First-principles data

compound	space group	system	method	ΔE vs. the undeformed cell [meV per atom]	mean in-plane normal stress in the tension-positive convention [GPa]
rock-salt TiC	Fm-3m	-0.8% biaxial strain in the (001) plane	PET-OMat-S (machine-learned potential)	2.327	-4.599